Simulation summary

Crystal & Space group & Case & Functional & Result & experimental value \\
\hline
rutile GeO$_2$ & P4$_2$/mnm & - & PET-OMAD-S (machine-learned potential) & lowest optical phonon frequency at Γ (imaginary shown as negative) 123.0 cm-1; α$_V$/3 (300 K) 5.364 ppm/°C; linear thermal expansion coefficient perpendicular to the c axis at room temperature 6.915 ppm/°C; c-axis coefficient of thermal expansion (CTE) at room temperature 2.263 ppm/°C; thermodynamic Grüneisen parameter γ$_{th}$ at room temperature 1.161; heat capacity C$_p$ at room temperature 52.50 J/(mol K) & linear thermal expansion coefficient 4.51 10⁻⁶/K (tetragonal, 300 K, directional average), linear thermal expansion coefficient 6.1 10⁻⁶/K (rutile, in the basal plane, 298 K), linear thermal expansion coefficient 1.7 10⁻⁶/K (rutile, along c, 298 K), Grüneisen parameter 1.166 (rutile, 293 K, thermal, from Hill average bulk modulus, ultrasonic pulse), heat capacity 50.166 J/(mol K) (crII, 298.15 K) \\
Li$_{17}$Sr$_2$ & R$\bar{3}$m & element: Sr & a learned potential, harmonic, at constant volume, on a structure that the potential relaxed and DFT didn't & lattice specific heat C$_v$ at 298 K (harmonic phonons, ML potential) 435 J/(mol K) & - \\
PbF$_2$ & Fm$\bar{3}$m & at 15 GPa & PET-OMAD-S (machine-learned potential) & lowest optical phonon frequency at Γ (imaginary shown as negative) 193.8 cm-1; α$_V$/3 (300 K) 8.853 ppm/°C; thermodynamic Grüneisen parameter γ$_{th}$ at room temperature 1.473; heat capacity C$_p$ at room temperature 69.06 J/(mol K); S at 298.15 K 93.99 J/(mol K) & PbF2 (cubic, Fm-3m) at ambient pressure: linear thermal expansion coefficient 29 10⁻⁶/K (single crystal); PbF2 (fluorite, Fm-3m) at ambient pressure: Grüneisen parameter 0.8 (low-temperature limit), heat capacity 74.28 J/(mol K) (300 K); PbF2 (β, Fm-3m) at ambient pressure: standard entropy 27.35 cal/(mol K) (298 K) \\
RaBaPbTeO$_6$ & I$\bar{4}$ & - & r2SCAN, harmonic, at constant volume & harmonic phonon specific heat C$_{ph}$ at 298 K using the r2SCAN functional 210 J/(mol K) & - \\
CaAu$_2$Ge$_2$ & I4/mmm & element: Ca & a learned potential, harmonic, on a structure that the potential relaxed and DFT didn't & first phononic band gap edge ratio from a machine-learned interatomic potential (upper/lower, 1 when there is no gap) 1.45; zero-point energy from a machine-learned potential 22.4 meV atom⁻¹; vibrational entropy at 298 K from a machine-learning potential 220.5 J/(mol K); calcium phonon band centre from a machine-learned interatomic potential 140 cm-1; MLIP-predicted per-axis RMS thermal displacement of Ca atoms at 298 K 0.112 Å & - \\
WOCl$_3$ & P$\bar{1}$ & - & r2SCAN+rVV10, harmonic, at constant volume & harmonic phonon specific heat C$_{ph}$ at 298 K using the r2SCAN functional 107.0 J/(mol K) & - \\
delafossite-type NdCuO$_2$ & - & - & PET-OMat, quasi-harmonic to first order, at constant pressure (on a structure that the potential relaxed and DFT didn't) & constant-pressure heat capacity at room temperature from a machine-learning potential 84.4 J/(mol K) & - \\
pyrochlore Y2Ge2O7 & Fd-3m & - & a learned potential, harmonic, on a structure that the potential relaxed and DFT didn't & first phononic band gap edge ratio from a machine-learned interatomic potential (upper/lower, 1 when there is no gap) 1; zero-point energy from a machine-learned potential 74.6 meV atom⁻¹; vibrational entropy at 298 K from a machine-learning potential 176 J/(mol K) & - \\